Calculated properties

Tl2P2S6 (Immm)
functional: r2SCANh
unit cell volume: 513.6 Å³
number of atoms in the cell: 20

KClO4 (Cmcm)
functional: PBE
cell volume: 449.0 Å³
number of formula units Z: 4

PaY2Na2S6 (C2/m)
functional: r2SCAN+rVV10
volume of the unit cell: 543.0 Å³
number of formula units Z: 2
volume per atom: 24.68 Å³

H5AsCl2 (Imm2)
functional: rev-vdW-DF2
unit cell volume: 308.5 Å³
number of atoms in the cell: 16

CdBrCl (P21/c)
functional: r2SCAN+rVV10
unit cell volume: 322.1 Å³
number of atoms in the cell: 12

CuGdSb2 (P4/nmm)
functional: r²SCAN
volume of the unit cell: 185.1 Å³
number of atoms in the cell: 8

Ti5MoZn4 (P4/mmm)
functional: r²SCAN
unit cell volume (10 atoms): 155.7 Å³
volume per atom: 15.57 Å³

AuGaZrO4 (C2/m)
functional: r²SCAN
volume of the unit cell (Z = 4): 399.6 Å³

ZrHfBa2O6 (P4/mmm)
functional: PBE
unit cell volume: 150.2 Å³
number of formula units Z: 1
volume per atom: 15.02 Å³

PtAl3Cu2Ti4 (Amm2)
functional: PET-OMat-S (machine-learned potential)
conventional cell volume (Z = 2): 300.9 Å³

Al5C3N (P63mc)
functional: r²SCAN
cell volume: 203.2 Å³
number of formula units Z: 2

PtSe2F (P-1)
functional: r2SCAN+rVV10
cell volume (Z = 2): 151.8 Å³
volume per atom: 18.98 Å³

Pb2Zn2STe3 (C2/m)
functional: r²SCAN
cell volume: 499.7 Å³
number of formula units Z: 2

AlCo4Mn2Ge (R-3m)
functional: optPBE-vdW
conventional cell volume (hexagonal axes): 281.1 Å³
number of formula units Z: 3

ordered Ti0.5Zr0.5O2 (P21/c)
functional: LDA
unit cell volume: 134.7 Å³
number of atoms in the cell: 12
volume per atom: 11.23 Å³

ZnRu2Y3 (P4/mmm)
functional: PET-OMAD-S (machine-learned potential)
cell volume: 119.7 Å³
number of atoms in the cell: 6
volume per atom: 19.95 Å³

TiAl3-type Ni3Ta
functional: EAM (force field)
unit cell volume (Z = 2): 94.83 Å³
volume per atom: 11.85 Å³

ordered PbS0.25Se0.75 (P4/mmm)
functional: r²SCAN
unit cell volume: 230.4 Å³
number of atoms in the cell: 8

Nb2Ag6K3PS12 (I222)
functional: PBE
volume of the conventional unit cell: 1199 Å³
number of atoms in the cell: 48
volume per atom: 24.99 Å³

Ni2Pd2RuPtSi3 (Amm2)
functional: PBEsol
unit cell volume (18 atoms): 231.9 Å³

BaSn3 (I4/mmm)
functional: r²SCAN
unit cell volume: 1020 Å³
number of formula units Z: 8

AgW2 (Fmmm)
functional: r2SCAN-L
cell volume V (12 atoms): 198.9 Å³

ordered Mg0.25Zn0.75O (Amm2)
functional: PBE
unit cell volume (16 atoms): 206.4 Å³
volume per atom: 12.90 Å³

SiNHCl7 (P1)
functional: r2SCAN+rVV10
unit cell volume: 486.8 Å³
number of formula units Z: 2

Pd6MgSi4 (P-6m2)
functional: r²SCAN
conventional cell volume: 164.1 Å³
number of formula units Z: 1

Sr2Zn7Al (P-4m2)
functional: HSE06
unit cell volume: 210.1 Å³
number of formula units Z: 1

TaTiCNBr2 (Pmm2)
functional: r²SCAN
conventional cell volume (Z = 1): 120.3 Å³
volume per atom: 20.05 Å³

BaPb2Bi2 (R-3m)
functional: r2SCAN+rVV10
unit-cell volume (hexagonal axes): 566.9 Å³
number of atoms in the cell: 15

LiPtAl2 (Fm-3m)
functional: LDA
unit cell volume: 216.3 Å³
number of atoms in the cell: 16

PtLiTe (F-43m)
functional: r2SCAN+rVV10
unit cell volume: 232.0 Å³
number of atoms in the cell: 12

Pd2Si (Fm-3m)
functional: PBEsol
volume of the unit cell (Z = 4): 180.9 Å³

Ba4RhAg3 (R-3m)
functional: PET-MAD-S 1.6 (machine-learned potential)
unit cell volume (hexagonal axes, Z = 3): 753.2 Å³
volume per atom: 31.38 Å³